| compound | space group | system | functional | result |
|---|---|---|---|---|
| (10-10)-oriented La3MgAlS7 surface | P63, no. 173 | terminated by half a layer of Mg, with S beneath, from the bulk band edges | DFT-r2SCAN | surface electron affinity χ 2.31 eV |
| KSrAsO4·8H2O | I41md, no. 109 | - | DFT-r2SCAN | hole effective mass along [001] 10 mₑ |
| Sb2B3N3TeBr | P321, no. 150 | - | r2SCAN+rVV10 | shear modulus 30 GPa; Young's modulus (Y) 75 GPa |
| CaPtGa2Al | Imm2 | - | DFT-r2SCAN | Ca 3d PDOS at E_F (states/eV/Ca atom) 0.30; Pt 5d PDOS at E_F (states/eV/Pt atom) 0.23; Ga 4s PDOS at E_F (states/eV/Ga atom) 0.040; Ga 4p PDOS at E_F (states/eV/Ga atom) 0.35; Al 3p PDOS at E_F (states/eV/Al atom) 0.28 |